First-principles data

| crystal | space group | functional | result |
|---|---|---|---|
| RuO2 | Pbcn | r2SCAN+rVV10 | unit cell volume 123.1 Å³; number of formula units Z 4 |
| PtAg4H | R-3m | r2SCAN+D4 | unit-cell volume (hexagonal axes, Z = 6) 541.1 Å³; volume per atom 15.03 Å³ |
| MgZn3O4 | Pm | rigid-ion Morse (force field) | volume of the unit cell 93.90 Å³; number of formula units Z 1 |
| CaPt3 | Pm-3m, No. 221 | DFT-r2SCAN | cell volume V 67.32 Å³; number of atoms in the cell 4; volume per atom 16.83 Å³ |
| ZrTa3Sn2 | Fmm2 | DFT-r2SCAN | conventional cell volume (Z = 4) 488.4 Å³ |
| LaRuOsSi2 | I-4m2, No. 119 | DFT-PBEsol | unit cell volume (10 atoms) 174.4 Å³ |
| MoCl6 | Im-3m, No. 229 | DFT (LDA) | unit cell volume (Z = 2) 435.8 Å³ |
| TaCrN2 | P3m1, No. 156 | DFT-PBE | volume of the conventional unit cell (4 atoms) 47.27 Å³ |
| rock salt lithium bromide | - | PET-OMAD-S (machine-learned potential) | volume of the unit cell (Z = 4) 158.4 Å³ |
| BaZnO2 (barium zincate) | P3121, No. 152 | DFT-r2SCAN | cell volume (12 atoms) 201.8 Å³; volume per atom 16.82 Å³ |
| Ba2MoWO6 | Fm-3m | r2SCAN-L | unit cell volume 543.9 Å³; number of formula units Z 4 |
| La4PtSeTeS | Imma, No. 74 | PET-MAD-S 1.6 (machine-learned potential) | conventional cell volume (32 atoms) 932.9 Å³ |
| LiTiRhPb | F-43m, No. 216 | DFT-HSE06 | unit cell volume 252.6 Å³; number of atoms in the cell 16 |
| Sc5Sb3S | P63/mcm, No. 193 | r2SCAN+rVV10 | unit cell volume 378.9 Å³; number of formula units Z 2 |
| KHg2O2I | P6222, No. 180 | r2SCAN+rVV10 | cell volume 437.9 Å³; number of formula units Z 3 |
| ScSi2 (scandium disilicide) | P6/mmm, No. 191 | DFT-r2SCAN | cell volume V 50.60 Å³; number of atoms in the cell 3 |